WC predicts that hcp Co (P63/mmc) has a volume of the conventional unit cell (2 atoms) of 20.88 Å³.

r2SCAN predicts that Be2Zn4S5Se (P3m1) has a volume of the conventional unit cell of 220.5 Å³ and a number of atoms in the cell of 12.

r2SCAN gives Rb$_3$Na$_4$Au$_4$ (Immm) a volume of the conventional unit cell of 690.4 Å³, a number of atoms in the cell of 22 and a volume per atom of 31.38 Å³.

PBEsol predicts that NbW$_2$MoSi$_8$ (Cmmm) has a volume of the conventional unit cell (Z = 2) of 326.4 Å³.